First-principles data

- CaGe4O9 (space group C2): HSE conventional cell volume 340.2 Å³, number of atoms in the cell 28, volume per atom 12.15 Å³
- BN (space group P-6m2): rVV10 unit cell volume 36.34 Å³, number of atoms in the cell 4
- Ag (space group Fm-3m): MACE-MPA-0 (machine-learned potential) conventional cell volume (4 atoms) 72.08 Å³
- C4H10N2O4 (space group Pccn): r²SCAN+D3(BJ) unit cell volume 665.1 Å³, number of formula units Z 4, volume per atom 8.314 Å³
- RhPt2 (space group P-3m1): r²SCAN+SOC cell volume 44.37 Å³, number of formula units Z 1
- GaB3As3Sb (space group P3m1): GGA-PBEsol cell volume 133.6 Å³, number of atoms in the cell 8
- AlVTi2N2 (space group Imm2): GGA-PBEsol volume of the unit cell 138.7 Å³, number of atoms in the cell 12
- AlVHf2 (space group P4/mmm): SevenNet-l3i5 (machine-learned potential) volume of the conventional unit cell 72.38 Å³, number of atoms in the cell 4
- α-CsSnI3 (space group Pm-3m): PET-OMAD-S (machine-learned potential) unit cell volume 229.1 Å³, number of formula units Z 1
- TaMoCN (space group P3m1): GGA-PBEsol cell volume V 42.00 Å³, number of formula units Z 1
- Ge3SSeTe (space group I4mm): GGA-PBE unit cell volume (Z = 2) 290.7 Å³
- Zn2AuAgZr2 (space group Amm2): GGA-PBEsol conventional cell volume 206.1 Å³, number of atoms in the cell 12, volume per atom 17.17 Å³
- SnTiPb2O6 (space group Pmm2): SevenNet-0 (machine-learned potential) unit cell volume 137.8 Å³, number of atoms in the cell 10, volume per atom 13.78 Å³
- ZnHg2SnTe4 (space group P-4m2): LDA volume of the unit cell (8 atoms) 269.9 Å³
- Ge2HfTiO6 (space group I4mm): GGA-PBEsol unit-cell volume 259.9 Å³, number of formula units Z 2, volume per atom 13.00 Å³
- Tl2Cu7Sn2O12 (space group C2/m): r²SCAN+U+rVV10 unit cell volume (Z = 2) 646.3 Å³
- SnSe2 (space group I-42d): r²SCAN conventional cell volume 389.1 Å³, number of formula units Z 4
- Ti9Al3CN2 (space group P-3m1): r²SCAN volume of the conventional unit cell 212.0 Å³, number of formula units Z 1
- Ba3TaS6 (space group C2/m): LDA cell volume V (Z = 2) 535.1 Å³
- SnPb3S2Te2 (space group Cm): GGA-PBEsol cell volume V (Z = 2) 461.1 Å³
- TaKSe2 (space group P63/mmc): r²SCAN+rVV10 conventional cell volume 178.2 Å³, number of atoms in the cell 8
- Ga2NiY6 (space group Immm): r²SCAN unit cell volume 936.0 Å³, number of atoms in the cell 36, volume per atom 26.00 Å³
- Cd6HgMgS4Se4 (space group Pm): HSE volume of the conventional unit cell 431.0 Å³, number of atoms in the cell 16
- Cu4AgRh (space group Cm): GGA-PBE cell volume V 160.8 Å³, number of formula units Z 2